formula & symmetry & functional & E_above_hull [meV/atom] & crystal binding energy relative to isolated atoms [eV/atom] & calculated density [g/cm³] & DFT+SOC formation energy [eV/atom] \\
\hline
MgTa2O6 & Pmn21 & DFT (r2SCAN) & 77 & 6.92 & 7.55 & -3.060 \\